Calculated properties

KLaSiS4 in P2_1, no. 4
functional: r²SCAN+rVV10
electron band mass: 1.60 m_0

Ca2ZnNAs in P2_1/m, no. 11
functional: DFT-r2SCAN
electron band mass: 0.72 m_0

AgCu2PS4 in Pmn2_1, no. 31
functional: DFT-r2SCAN
electron band mass: 0.29 m_0

CsNdP4O12 in P2_1, no. 4
functional: DFT-r2SCAN
electron band mass: 0.57 m_0

Li2IrCuH6 in P-3m1, no. 164
functional: DFT-r2SCAN
electron band mass: 0.54 m_0

Cs2Pd3Se4 in Fmmm, no. 69
functional: r²SCAN+rVV10
electron band mass: 1.00 m_0

C12H8CdN8S2 in P-1, no. 2
functional: r²SCAN+rVV10
electron band mass: 5.60 m_0

PbSc2Se4 in Pnma, no. 62
functional: r²SCAN+rVV10
electron band mass: 0.81 m_0

Sn4RuP4 in P1, no. 1
functional: SG4
electron band mass: 0.23 m_0

Ag2CdSiS4 in Pmn21
functional: DFT (LDA)
electron band mass: 0.18 m_0

CsIF2 in R-3m, no. 166
functional: DFT-HSE06
electron band mass: 0.80 m_0

GeOSe in Cc
functional: DFT-r2SCAN
electron band mass: 0.46 m_0

LaBiO2Te in I4mm, no. 107
functional: DFT-r2SCAN
electron band mass: 0.21 m_0

KLiTiTe3 in P2_1/m, no. 11
functional: r²SCAN+rVV10
electron band mass: 1.00 m_0

K3IrF6 in P21/c
functional: DFT-r2SCAN
electron band mass: 6.90 m_0

Tl2YNpO6 in Fm-3m, no. 225
functional: DFT-r2SCAN
electron band mass: 18.00 m_0